Simulation summary

We ran DFT-r2SCAN on K₄SnAs₂F₁₄ (P1̄) and found that its unit cell volume (21 atoms) is 335.6 Å³ and its volume per atom is 15.98 Å³. We ran r2SCAN+rVV10 on Ag₂CdSiSe₄ (I4̄2m) and found that its volume of the conventional unit cell is 404.6 Å³ and its number of atoms in the cell is 16. We ran DFT-PBE on Rb2NaFeF6 (Fm-3m) and found that its cell volume (Z = 4) is 639.2 Å³. When IF (Cmcm) is calculated with rVV10 (remark: doubtful: it relaxed to a cell whose proportions differ from the given one's by over 8%), the cell volume V is 218.6 Å³ and the number of formula units Z is 4. We ran r2SCAN+rVV10 on PbGaNbO6 (P312) and found that its volume of the conventional unit cell (9 atoms) is 105.1 Å³. When Co₃Si₄O₁₀F₂ (P1̄) is calculated with r2SCAN+U+rVV10, the cell volume (19 atoms) is 224.8 Å³. When Ca2MnCdSb2F2 (P-4m2) is calculated with DFT-r2SCAN, the cell volume V (8 atoms) is 167.8 Å³. We ran DFT-r2SCAN on YZn₂ (Imma) and found that its conventional cell volume (Z = 4) is 236.6 Å³. When Sc2GeS (R-3m) is calculated with PET-MAD-S 1.6 (machine-learned potential), the unit cell volume (hexagonal axes) is 233.9 Å³, the number of atoms in the cell is 12 and the volume per atom is 19.49 Å³. We ran DFT-PBE on ZrHfMoSi₆ (P2) and found that its cell volume (Z = 1) is 138.5 Å³. We ran PET-OMat-S (machine-learned potential) on Cd₃Hg₃S₄Te₂ (P3m1) and found that its conventional cell volume is 356.3 Å³ and its number of formula units Z is 1. When GaAl₃As₄ (Amm2) is calculated with GFN1-xTB (tight binding), the unit cell volume is 355.8 Å³ and the number of formula units Z is 2. We ran DFT-r2SCAN on RbKAs (R3̄m) and found that its cell volume (hexagonal axes, 18 atoms) is 644.2 Å³ and its volume per atom is 35.79 Å³. When PbTiO2S (P4/mmm) is calculated with DFT-PBE, the cell volume V (5 atoms) is 78.60 Å³ and the volume per atom is 15.72 Å³. We ran DFT-PBE on Pb2SSe (Pmm2) and found that its unit cell volume is 115.2 Å³ and its number of formula units Z is 1. When LuHCl₂ (P6₃/mmc) is calculated with rev-vdW-DF2, the unit cell volume (8 atoms) is 147.6 Å³ and the volume per atom is 18.45 Å³.